Calculated properties

At the EAM (force field) level, PdAu3 (space group P63/mmc) shows a unit cell volume of 131.6 Å³, a number of atoms in the cell of 8 and a volume per atom of 16.45 Å³. According to r2SCAN+rVV10, LiSrBi (space group P63/mmc) has a unit cell volume (6 atoms) of 174.9 Å³ and a volume per atom of 29.15 Å³.